Calculated properties

PdNb2O6 [C2/c] by DFT (r2SCAN) → specific heat at constant volume at 298 K 0.438 kJ/(kg K)